{"compound": "orthorhombic SrTeSe2", "space_group": "Pmn2_1, no. 31", "method": "r2SCAN+rVV10 and r2SCAN", "electron Fröhlich parameter αe": 1.03, "electron-polaron binding energy Eb [meV]": 19, "conduction-band polaron mass [mₑ]": 0.70, "hole–LO-phonon Fröhlich coupling αh": 1.10, "hole polaron stabilization energy [meV]": 19, "effective mass of the hole polaron [mₑ]": 0.66}
{"compound": "TlLuTe2", "space_group": "R-3m", "method": "r2SCAN+rVV10 and r2SCAN", "electron Fröhlich parameter αe": 1.38, "electron-polaron binding energy Eb [meV]": 22, "conduction-band polaron mass [mₑ]": 0.61, "hole–LO-phonon Fröhlich coupling αh": 0.847, "hole polaron stabilization energy [meV]": 13, "effective mass of the hole polaron [mₑ]": 0.23}
{"compound": "LaMg3Sb3", "space_group": "R-3", "method": "r2SCAN+rVV10 and r2SCAN", "electron Fröhlich parameter αe": 0.812, "electron-polaron binding energy Eb [meV]": 19, "hole–LO-phonon Fröhlich coupling αh": 0.581, "hole polaron stabilization energy [meV]": 14, "effective mass of the hole polaron [mₑ]": 0.35, "effective longitudinal optical phonon frequency [meV]": 23}